Calculated properties

DFT (r2SCAN) predicts that Ca₂Pt₄AgSn₃ (P-4m2, no. 115) has an interband ε2 (3 eV) of 8.2 and an interband ε2 (5 eV) of 5.6.

DFT (r2SCAN) predicts that RhPt₄Zn₅ (P4/mmm, no. 123) has an interband ε2 (0.5 eV) of 60, an interband ε2 (0.75 eV) of 37, an interband ε2 (1 eV) of 28, an interband ε2 (1.25 eV) of 24, an interband ε2 (1.5 eV) of 20 and an interband ε2 (2 eV) of 16.

DFT (r2SCAN) gives SrZn₅Ga₇ (Imm2, no. 44) an interband ε2 (0.5 eV) of 219, an interband ε2 (0.75 eV) of 132, an interband ε2 (1 eV) of 101, an interband ε2 (1.25 eV) of 61, an interband ε2 (1.5 eV) of 43 and an interband ε2 (2 eV) of 27.

DFT (r2SCAN) gives MgFeAs (P4/nmm, no. 129) an interband ε2 (0.5 eV) of 9.1, an interband ε2 (0.75 eV) of 8.0, an interband ε2 (1 eV) of 6.8, an interband ε2 (1.25 eV) of 9.2, an interband ε2 (1.5 eV) of 9.0 and an interband ε2 (2 eV) of 16.

DFT (r2SCAN) predicts that V₃MnAl₂ (P4mm, no. 99) has an interband ε2 (3 eV) of 22 and an interband ε2 (5 eV) of 8.3.

r²SCAN+rVV10 predicts that Sr₂PdBr (P2₁/m, no. 11) has an interband ε2 (3 eV) of 4.5 and an interband ε2 (5 eV) of 2.5.

DFT (r2SCAN) gives ordered W₀.₅Mo₀.₅Rh (Pmm2, no. 25) an interband ε2 (3 eV) of 29 and an interband ε2 (5 eV) of 12.

DFT (r2SCAN) predicts that V6Mo5Pt (Immm) has an interband ε2 (0.5 eV) of 135, an interband ε2 (0.75 eV) of 80, an interband ε2 (1 eV) of 68, an interband ε2 (1.25 eV) of 52, an interband ε2 (1.5 eV) of 39 and an interband ε2 (2 eV) of 29.

DFT (r2SCAN) gives SrRu₂Ge₂B (P4/mmm, no. 123) an interband ε2 (0.5 eV) of 2.9, an interband ε2 (0.75 eV) of 12, an interband ε2 (1 eV) of 13, an interband ε2 (1.25 eV) of 30, an interband ε2 (1.5 eV) of 21 and an interband ε2 (2 eV) of 13.

r²SCAN+rVV10 predicts that YSb₂ (Pnma, no. 62) has an interband ε2 (0.5 eV) of 37, an interband ε2 (0.75 eV) of 23, an interband ε2 (1 eV) of 19, an interband ε2 (1.25 eV) of 17, an interband ε2 (1.5 eV) of 20 and an interband ε2 (2 eV) of 21.

DFT (r2SCAN) gives ScNiZn4 (Pmma) an interband ε2 (3 eV) of 12 and an interband ε2 (5 eV) of 7.0.

DFT (r2SCAN) predicts that BaPt₂SnSb (P2₁/m, no. 11) has an interband ε2 (0.5 eV) of 41, an interband ε2 (0.75 eV) of 38, an interband ε2 (1 eV) of 34, an interband ε2 (1.25 eV) of 29, an interband ε2 (1.5 eV) of 25 and an interband ε2 (2 eV) of 13.

DFT (r2SCAN) gives Th₂In (I4/mcm, no. 140) an interband ε2 (0.5 eV) of 112, an interband ε2 (0.75 eV) of 74, an interband ε2 (1 eV) of 61, an interband ε2 (1.25 eV) of 45, an interband ε2 (1.5 eV) of 34 and an interband ε2 (2 eV) of 26.

DFT (r2SCAN) predicts that Sr₃Zn₂Sn₃ (Cmcm, no. 63) has an interband ε2 (3 eV) of 16 and an interband ε2 (5 eV) of 5.0.

DFT (r2SCAN) predicts that Sc₂MgHfN (P4/mmm, no. 123) has an interband ε2 (3 eV) of 9.9 and an interband ε2 (5 eV) of 6.4.

DFT (r2SCAN) gives LaPtSnSi (P2₁/m, no. 11) an interband ε2 (0.5 eV) of 35, an interband ε2 (0.75 eV) of 20, an interband ε2 (1 eV) of 19, an interband ε2 (1.25 eV) of 19, an interband ε2 (1.5 eV) of 17 and an interband ε2 (2 eV) of 17.

DFT (r2SCAN) gives La₃ThN₄ (Cmmm, no. 65) an interband ε2 (3 eV) of 3.1 and an interband ε2 (5 eV) of 5.6.

r²SCAN+rVV10 gives La₆NiRu₂Cl₃ (C2/m, no. 12) an interband ε2 (0.5 eV) of 15, an interband ε2 (0.75 eV) of 23, an interband ε2 (1 eV) of 15, an interband ε2 (1.25 eV) of 9.5, an interband ε2 (1.5 eV) of 11 and an interband ε2 (2 eV) of 11.

DFT (r2SCAN) predicts that Ti₄ZnAl₁₁ (P4mm, no. 99) has an interband ε2 (3 eV) of 16 and an interband ε2 (5 eV) of 17.

DFT (r2SCAN) predicts that LiLuCuAl (F-43m, no. 216) has an interband ε2 (3 eV) of 15 and an interband ε2 (5 eV) of 9.6.

DFT (r2SCAN) gives BaSr₃Au₃ (Cmcm, no. 63) an interband ε2 (0.5 eV) of 50, an interband ε2 (0.75 eV) of 29, an interband ε2 (1 eV) of 27, an interband ε2 (1.25 eV) of 24, an interband ε2 (1.5 eV) of 17 and an interband ε2 (2 eV) of 7.5.

DFT (r2SCAN) predicts that WIr (P4/mmm) has an interband ε2 (0.5 eV) of 11, an interband ε2 (0.75 eV) of 14, an interband ε2 (1 eV) of 21, an interband ε2 (1.25 eV) of 25, an interband ε2 (1.5 eV) of 28 and an interband ε2 (2 eV) of 27.

DFT (r2SCAN) predicts that La₃Mg₄Pd₄ (Immm, no. 71) has an interband ε2 (0.5 eV) of 98, an interband ε2 (0.75 eV) of 59, an interband ε2 (1 eV) of 43, an interband ε2 (1.25 eV) of 29, an interband ε2 (1.5 eV) of 22 and an interband ε2 (2 eV) of 12.

DFT (r2SCAN) gives Hf₃Ni₂Zn (P4/mmm, no. 123) an interband ε2 (3 eV) of 11 and an interband ε2 (5 eV) of 11.